Compound & Space group & System & Theory & Remark & Result \\
\hline
C6ON4 & P21/c & - & r2SCAN+rVV10 & - & field gradient Vzz (O) -23.1 ×10²¹ V/m²; field gradient's asymmetry (O) 0.10; quadrupole coupling size (O) 14.3 MHz; highest NQR line (O) 4.27 MHz \\
Hg3ZnTe4 & P-43m & - & PET-MAD-S 1.6+D3(BJ) (machine-learned potential) & - & lowest optical phonon at the zone centre (negative if imaginary) 23.49 cm⁻¹ \\
TiNa4S4 & P-421c & - & DFT (r2SCAN) & - & mean Bader charge (Na) 0.86 e; mean Bader charge (Ti) 1.82 e; mean Bader charge (S) -1.31 e \\
AuPd2Mg3 & P4/mmm & - & DFT (r2SCAN) & - & elastic constant (C11) 112 GPa; elastic constant (C12) 93.8 GPa; elastic constant (C13) 95.3 GPa; elastic constant (C33) 108 GPa; elastic constant (C44) 61.6 GPa; elastic constant (C66) 55.8 GPa \\
MnTl2CsBr5 & I4/mcm & - & r2SCAN+U+rVV10 & - & net moment 0.0 μB/atom \\
KPbLaBr6 & P-31c & - & r2SCAN+rVV10 & - & bulk over shear modulus 3.33; longitudinal sound speed 2.30 km/s; transverse sound speed 1.07 km/s; mean sound speed 1.20 km/s; Debye temperature 106 K; minimum lattice thermal conductivity 0.22 W/(m K) \\
Ge2O3 & R-3 & hole transport & HSE06+SOC & - & Seebeck coefficient at 600 K (doping 1e+18 per cm³) 534 μV/K; Seebeck coefficient at 600 K (doping 1e+19 per cm³) 338 μV/K; Seebeck coefficient at 600 K (doping 1e+20 per cm³) 157 μV/K; Seebeck coefficient at 600 K (doping 1e+21 per cm³) 65 μV/K \\
amorphous Sb51S49 & - & - & r2SCAN+rVV10 & a learned potential made the glass & density 4.539 g/cm³; Young's modulus 21.954 GPa; mean coordination 2.583; mean bond length 2.591 Å; formation energy -0.132 eV/atom \\